First-principles data

orthorhombic NiCa2LiN2 (space group Pmmm, no. 47) was studied in r2SCAN meta-GGA, where its mass per unit volume equals 3.18 g/cm3, its E_hull (compound itself excluded from the hull) equals -6 meV/atom and its crystal binding energy relative to isolated atoms equals 4.10 eV atom⁻¹. Within r2SCAN meta-GGA, Ta2Ni9Cu (space group P4/mmm) is found to have a d_NN(Ta–Ni) of 2.49 angstrom, a d_NN(Ni–Cu) of 2.50 angstrom and a nearest-neighbour Ni–Ni distance of 2.50 angstrom. A germanium-on-sulfur antisite defect in olivine-type Mg2GeS4 (8d site (0.17, 0.52, 0.25)) was studied in HSE06 hybrid DFT, where its trap level E_t − E_v (+3/+2) equals 0.79 eV, its trap depth E_c − E_t (+3/+2) equals 2.71 eV, its trap level E_t − E_v (+2/+1) equals 1.37 eV, its trap depth E_c − E_t (+2/+1) equals 2.12 eV, its trap level E_t − E_v (+1/0) equals 1.94 eV and its trap depth E_c − E_t (+1/0) equals 1.56 eV. Within DFT (PBEsol), La4Ag3Zn (space group P4/mmm) is found to have a near-Fermi-level density of states (DOS, window half-width ≈ 0.2 eV) of 1.019 states/eV per atom, a G_H of 16.37 GPa, a Hill-averaged Young's modulus of 44.75 GPa, an elastic tensor component C11 of 69.29 GPa, an elastic tensor component C12 of 51.87 GPa and an elastic tensor component C13 of 50.36 GPa. rhombohedral Na2CsSb (space group R-3m, no. 166) was studied in HSE06 hybrid DFT, where its mean atomic volume equals 39 Å³/atom. Within r2SCAN meta-GGA, Zr(C2O4)(OH)2 (space group C2/c) is found to have an elastic modulus c11 of 160 GPa, an elastic modulus c12 of 42.9 GPa, an elastic modulus c13 of 99.0 GPa, an elastic modulus c22 of 59.6 GPa, an elastic modulus c23 of 26.1 GPa and an elastic modulus c33 of 141 GPa. Within r²SCAN+SOC, p-type transport in monoclinic BaCaBO3F (space group Cm, no. 8) is found to have a S at carrier concentration 1e+18 cm⁻³ and T = 300 K of 665 μV/K, a S at carrier concentration 1e+19 cm⁻³ and T = 300 K of 467 μV/K, a S at carrier concentration 1e+20 cm⁻³ and T = 300 K of 272 μV/K and a S at carrier concentration 1e+21 cm⁻³ and T = 300 K of 90 μV/K. Within r2SCAN meta-GGA, B20 CoSi (space group P213) (-1.2% uniaxial strain along [110]) is found to have a wavenumber of the lowest-lying optical phonon at the Brillouin zone centre (negative if imaginary) of 207.7 cm-1. Within DFT (PBEsol), monoclinic CdC2N2Se2 (space group C2/c, no. 15) is found to have an average high-frequency dielectric constant of 4.293 and an orientationally averaged refractive index in the long-wavelength limit of 2.072. Within r2SCAN meta-GGA, a hexagonal ZnAgZr(11-20) slab (space group P6_3/mmc, no. 194) is found to have a specific surface energy of 1.6 J m-2. Within r2SCAN meta-GGA, orthorhombic In3Zr7N2 (space group Cmmm, no. 65) is found to have an average partial charge on zirconium by Bader partitioning of 1.13 e, an average partial charge on indium by Bader partitioning of -1.28 e and an average partial charge on nitrogen by Bader partitioning of -2.03 e. Pb (111)/TiN (001) was studied in r²SCAN+rVV10, where its work of separation (WoS) equals 0.940 J m-2, its adhesion work (no more than twice the surface energy of the metal) equals 0.931 J m-2, its Young's contact angle equals 0 deg and its interfacial distance equals 3.02 angstrom.